First-principles data

| Crystal | Symmetry | Method | Result |
|---|---|---|---|
| Ge3 S4 Sr1 | Pm | r²SCAN | Ge 4s orbital occupancy per atom 1.7; centroid of the occupied Ge 4s PDOS (E_VBM = 0) -7.00 eV; Ge 4p orbital occupancy per atom 2.0; S 3p orbital occupancy per atom 4.7; centroid of the occupied S 3p PDOS (E_VBM = 0) -3.02 eV |
| Cu1 Ir3 Y2 | R-3m | r²SCAN | Y 4d orbital occupancy per atom 2.2; barycentre of the filled part of the Y 4d band referenced to the Fermi energy -2.90 eV; Ir 5d orbital occupancy per atom 8.0; barycentre of the filled part of the Ir 5d band referenced to the Fermi energy -2.89 eV; Cu 3d orbital occupancy per atom 9.6; barycentre of the filled part of the Cu 3d band referenced to the Fermi energy -3.39 eV |
| Co1 Pt2 Te6 | C2/m | r2SCAN+rVV10 | Te 5p orbital occupancy per atom 4.1; barycentre of the filled part of the Te 5p band referenced to the Fermi energy -3.30 eV |
| C₈H₈AgN₃O₃ | P-1 | r2SCAN+rVV10 | N 2p orbital occupancy per atom 3.1; centroid of the occupied N 2p PDOS (E_VBM = 0) -5.54 eV; H 1s orbital occupancy per atom 0.6; centroid of the occupied H 1s PDOS (E_VBM = 0) -6.29 eV |
| Np1 O5 Pu1 | C2/c | r2SCAN+U | Pu 5f orbital occupancy per atom 4.8; centroid of the occupied Pu 5f PDOS (E_VBM = 0) -1.90 eV; O 2p orbital occupancy per atom 4.5; centroid of the occupied O 2p PDOS (E_VBM = 0) -3.31 eV |
| Si1 Zr2 | I4/mcm | r²SCAN | Zr 4d orbital occupancy per atom 3.1; barycentre of the filled part of the Zr 4d band referenced to the Fermi energy -1.44 eV; Si 3p orbital occupancy per atom 3.0; barycentre of the filled part of the Si 3p band referenced to the Fermi energy -2.85 eV |
| O2 Zr1 | P4₂/nmc | r²SCAN | Zr 4d orbital occupancy per atom 1.7; centroid of the occupied Zr 4d PDOS (E_VBM = 0) -3.09 eV; O 2p orbital occupancy per atom 4.9; centroid of the occupied O 2p PDOS (E_VBM = 0) -2.10 eV |
| Hf2 In1 Rh3 | P4/mmm | r²SCAN | Hf 5d orbital occupancy per atom 2.8; barycentre of the filled part of the Hf 5d band referenced to the Fermi energy -3.42 eV; Rh 4d orbital occupancy per atom 8.3; barycentre of the filled part of the Rh 4d band referenced to the Fermi energy -3.21 eV; In 5s orbital occupancy per atom 1.1; barycentre of the filled part of the In 5s band referenced to the Fermi energy -6.92 eV |
| YAg6F12 | R-3 | r²SCAN | Ag 4d orbital occupancy per atom 9.6; barycentre of the filled part of the Ag 4d band referenced to the Fermi energy -2.01 eV; Y 4d orbital occupancy per atom 1.0; barycentre of the filled part of the Y 4d band referenced to the Fermi energy -4.56 eV; F 2p orbital occupancy per atom 5.6; barycentre of the filled part of the F 2p band referenced to the Fermi energy -4.05 eV |
| Cl6 Li1 Mo1 Na1 | P-31c | r2SCAN+U | Mo 4d orbital occupancy per atom 4.4; Cl 3p orbital occupancy per atom 5.5; centroid of the occupied Cl 3p PDOS (E_VBM = 0) -2.13 eV |
| Br1 Cu4 Se3 | Pmn2₁ | r²SCAN | Cu 3d orbital occupancy per atom 9.6; barycentre of the filled part of the Cu 3d band referenced to the Fermi energy -2.33 eV; Se 4p orbital occupancy per atom 4.8; barycentre of the filled part of the Se 4p band referenced to the Fermi energy -3.20 eV; Br 4p orbital occupancy per atom 5.5; barycentre of the filled part of the Br 4p band referenced to the Fermi energy -3.97 eV |
| Bi3 Nb12 Sb1 | Pmmm | r²SCAN | Nb 4d orbital occupancy per atom 4.4; barycentre of the filled part of the Nb 4d band referenced to the Fermi energy -1.89 eV; Bi 6s orbital occupancy per atom 1.4; barycentre of the filled part of the Bi 6s band referenced to the Fermi energy -12.16 eV; Bi 6p orbital occupancy per atom 3.3; barycentre of the filled part of the Bi 6p band referenced to the Fermi energy -4.16 eV |
| Br3 Cl1 Cs2 Mg1 | Immm | r2SCAN+rVV10 | Cs 5p orbital occupancy per atom 6.0; centroid of the occupied Cs 5p PDOS (E_VBM = 0) -6.24 eV; Br 4p orbital occupancy per atom 5.8; centroid of the occupied Br 4p PDOS (E_VBM = 0) -0.82 eV; Cl 3p orbital occupancy per atom 5.8; centroid of the occupied Cl 3p PDOS (E_VBM = 0) -1.61 eV |
| N1 Ta1 | P-62m | r²SCAN | Ta 5d orbital occupancy per atom 3.3; barycentre of the filled part of the Ta 5d band referenced to the Fermi energy -4.68 eV; N 2p orbital occupancy per atom 4.1; barycentre of the filled part of the N 2p band referenced to the Fermi energy -6.37 eV |
| Cu2 S1 Y6 | P2₁/c | r²SCAN | Y 4d orbital occupancy per atom 2.1; barycentre of the filled part of the Y 4d band referenced to the Fermi energy -1.41 eV; Cu 3d orbital occupancy per atom 9.7; barycentre of the filled part of the Cu 3d band referenced to the Fermi energy -3.23 eV; S 3p orbital occupancy per atom 4.6; barycentre of the filled part of the S 3p band referenced to the Fermi energy -5.10 eV |
| La3Pd3In2Sn | Amm2 | r²SCAN | Sn 5p orbital occupancy per atom 2.8; barycentre of the filled part of the Sn 5p band referenced to the Fermi energy -2.34 eV |
| NaTl2Ni2F7 | I4/mmm | r2SCAN+U | F 2p orbital occupancy per atom 5.7; centroid of the occupied F 2p PDOS (E_VBM = 0) -3.10 eV |
| Fe2 Ga1 Ni2 | R-3m | r²SCAN | Ga 4p orbital occupancy per atom 2.9; barycentre of the filled part of the Ga 4p band referenced to the Fermi energy -4.21 eV |
| Sc2CoCu | P4/mmm | r²SCAN | Sc 3d orbital occupancy per atom 2.0; barycentre of the filled part of the Sc 3d band referenced to the Fermi energy -1.86 eV; Co 3d orbital occupancy per atom 7.9; barycentre of the filled part of the Co 3d band referenced to the Fermi energy -1.94 eV; Cu 3d orbital occupancy per atom 9.7; barycentre of the filled part of the Cu 3d band referenced to the Fermi energy -3.34 eV |
| Ag1 Al2 Ga1 Sr1 | Imm2 | r²SCAN | Ag 4d orbital occupancy per atom 9.7; barycentre of the filled part of the Ag 4d band referenced to the Fermi energy -5.23 eV; Ga 4s orbital occupancy per atom 1.2; barycentre of the filled part of the Ga 4s band referenced to the Fermi energy -6.59 eV; Ga 4p orbital occupancy per atom 2.7; barycentre of the filled part of the Ga 4p band referenced to the Fermi energy -2.36 eV |
| Bi2 S6 Sn1 Sr1 | R3 | r2SCAN+rVV10 | S 3p orbital occupancy per atom 4.8; centroid of the occupied S 3p PDOS (E_VBM = 0) -2.23 eV |
| Sc2Ru2In | Immm | r²SCAN | In 5p orbital occupancy per atom 2.3; barycentre of the filled part of the In 5p band referenced to the Fermi energy -2.82 eV |
| Ca2 Li1 N3 Si1 | P2₁/c | r²SCAN | Si 3p orbital occupancy per atom 1.1; centroid of the occupied Si 3p PDOS (E_VBM = 0) -3.60 eV; N 2p orbital occupancy per atom 4.7; centroid of the occupied N 2p PDOS (E_VBM = 0) -1.92 eV |
| Al1 Mn4 Pt15 | P4/mmm | r²SCAN | Mn 3d orbital occupancy per atom 5.5; barycentre of the filled part of the Mn 3d band referenced to the Fermi energy -2.85 eV; Pt 5d orbital occupancy per atom 9.0; barycentre of the filled part of the Pt 5d band referenced to the Fermi energy -3.51 eV; Al 3p orbital occupancy per atom 2.1; barycentre of the filled part of the Al 3p band referenced to the Fermi energy -5.06 eV |